Computed values

FeThGe [I41md]
functional: r2SCAN
total spin moment: 0.00 μB/formula unit

V2O2(OH)3 [Cm]
functional: r2SCAN
magnetic moment: 0.00 μB per formula unit